DFT results

Task: estimate the r2SCAN meta-GGA result for Fe6H in P4/mmm.
Answer: site magnetic moment (max.) 2.78 μ_B, μ_0M_s 2.50 T, abs(P(E_F)) 53 % and energy advantage of parallel spin alignment over the best alternative arrangement 181 meV per magnetic atom

Task: estimate the r²SCAN+rVV10 result for AgBiRuO4 in P-1.
Answer: site magnetic moment (max.) 1.33 μ_B, μ_0M_s 0.02 T, abs(P(E_F)) 5 % and energy advantage of parallel spin alignment over the best alternative arrangement -137 meV per magnetic atom

Q: What does r2SCAN meta-GGA give for SrBi2NiSe5 in P-1?
A: The site magnetic moment (max.) is 0.57 μ_B, the μ_0M_s is 0.00 T and the abs(P(E_F)) is 0.00 %.

Q: What does r2SCAN meta-GGA give for TaMn2B4 in Immm?
A: The site magnetic moment (max.) is 2.36 μ_B, the μ_0M_s is 0.88 T, the abs(P(E_F)) is 19 % and the energy advantage of parallel spin alignment over the best alternative arrangement is 61 meV per magnetic atom.

Task: estimate the r2SCAN meta-GGA result for Y6Mg22Zr in R3m (remark: the magnetic order is undecided).
Answer: site magnetic moment (max.) 0.51 μ_B, μ_0M_s 0.03 T and abs(P(E_F)) 0.00 %

Task: estimate the r2SCAN meta-GGA result for Fe2Pd6Cu in Fmmm.
Answer: site magnetic moment (max.) 3.50 μ_B, μ_0M_s 0.79 T, abs(P(E_F)) 57 % and energy advantage of parallel spin alignment over the best alternative arrangement 25 meV per magnetic atom

Task: estimate the r2SCAN meta-GGA result for CoScO3 in Ibca.
Answer: site magnetic moment (max.) 2.83 μ_B, μ_0M_s 0.00 T and energy advantage of parallel spin alignment over the best alternative arrangement -93 meV per magnetic atom

Task: estimate the r2SCAN meta-GGA result for Hf2CoIn in Fm-3m.
Answer: site magnetic moment (max.) 1.88 μ_B, μ_0M_s 0.00 T, abs(P(E_F)) 0.00 % and energy advantage of parallel spin alignment over the best alternative arrangement -889 meV per magnetic atom

Q: What does r2SCAN meta-GGA give for Ta2Cr2C3 in C2/m?
A: The site magnetic moment (max.) is 1.32 μ_B, the μ_0M_s is 0.00 T, the abs(P(E_F)) is 0.00 % and the energy advantage of parallel spin alignment over the best alternative arrangement is -55 meV per magnetic atom.

Task: estimate the r²SCANh result for Fe3ScO6 in C2/c.
Answer: site magnetic moment (max.) 3.93 μ_B, μ_0M_s 0.00 T and energy advantage of parallel spin alignment over the best alternative arrangement -245 meV per magnetic atom

Q: What does r²SCAN+U give for Sr2GeVO6 in I4/mmm?
A: The site magnetic moment (max.) is 0.78 μ_B, the μ_0M_s is 0.00 T and the energy advantage of parallel spin alignment over the best alternative arrangement is -7 meV per magnetic atom.

Q: What does r2SCAN meta-GGA give for GdMnNi4 in F-43m?
A: The site magnetic moment (max.) is 7.10 μ_B, the μ_0M_s is 0.20 T, the abs(P(E_F)) is 74 % and the energy advantage of parallel spin alignment over the best alternative arrangement is -42 meV per magnetic atom.

Task: estimate the r²SCAN+U+rVV10 result for NiIrCl5 in C2/m.
Answer: site magnetic moment (max.) 1.67 μ_B, μ_0M_s 0.00 T and energy advantage of parallel spin alignment over the best alternative arrangement -1 meV per magnetic atom

Task: estimate the r2SCAN meta-GGA result for GdMn2O5 in Pbam.
Answer: site magnetic moment (max.) 6.88 μ_B, μ_0M_s 0.00 T and energy advantage of parallel spin alignment over the best alternative arrangement -21 meV per magnetic atom

Task: estimate the r2SCAN meta-GGA result for Fe7Co12Si5 in C2/m.
Answer: site magnetic moment (max.) 3.22 μ_B, μ_0M_s 1.74 T, abs(P(E_F)) 38 % and energy advantage of parallel spin alignment over the best alternative arrangement 60 meV per magnetic atom

Task: estimate the r2SCAN meta-GGA result for Nb2CoB2 in Immm.
Answer: site magnetic moment (max.) 0.81 μ_B, μ_0M_s 0.00 T, abs(P(E_F)) 0.00 % and energy advantage of parallel spin alignment over the best alternative arrangement -20 meV per magnetic atom

Task: estimate the r2SCAN meta-GGA result for wolframite-type MnMoO4 in P2/c.
Answer: site magnetic moment (max.) 3.96 μ_B, μ_0M_s 0.00 T and energy advantage of parallel spin alignment over the best alternative arrangement -35 meV per magnetic atom

Task: estimate the r²SCAN+U result for BaCoInO4 in Pna21.
Answer: site magnetic moment (max.) 2.83 μ_B, μ_0M_s 0.40 T and energy advantage of parallel spin alignment over the best alternative arrangement 1.3 meV per magnetic atom

Q: What does r2SCAN meta-GGA give for cubic SrWO3?
A: The site magnetic moment (max.) is 0.53 μ_B, the μ_0M_s is 0.00 T, the abs(P(E_F)) is 0.00 % and the energy advantage of parallel spin alignment over the best alternative arrangement is -13.7 meV per magnetic atom.

Q: What does r²SCAN+U+rVV10 give for LaFeSnO5 in P2_12_12_1?
A: The site magnetic moment (max.) is 3.96 μ_B, the μ_0M_s is 0.00 T and the energy advantage of parallel spin alignment over the best alternative arrangement is -89 meV per magnetic atom.

Task: estimate the r²SCAN+rVV10 result for Fe5AsN4 in I-4m2.
Answer: site magnetic moment (max.) 3.14 μ_B, μ_0M_s 0.00 T and abs(P(E_F)) 0.00 %

Task: estimate the r2SCAN meta-GGA result for NbMn4P2 in P4_2/mnm.
Answer: site magnetic moment (max.) 2.11 μ_B, μ_0M_s 0.00 T, abs(P(E_F)) 0.00 % and energy advantage of parallel spin alignment over the best alternative arrangement -71 meV per magnetic atom

Q: What does r²SCAN+U give for Ni2MoO6 in Pbcn?
A: The site magnetic moment (max.) is 1.66 μ_B, the μ_0M_s is 0.00 T and the energy advantage of parallel spin alignment over the best alternative arrangement is -1 meV per magnetic atom.

Task: estimate the r2SCAN meta-GGA result for Ti3PbB in Pm-3m (remark: the magnetic order is undecided).
Answer: site magnetic moment (max.) 0.21 μ_B, μ_0M_s 0.00 T, abs(P(E_F)) 0.00 % and energy advantage of parallel spin alignment over the best alternative arrangement -3 meV per magnetic atom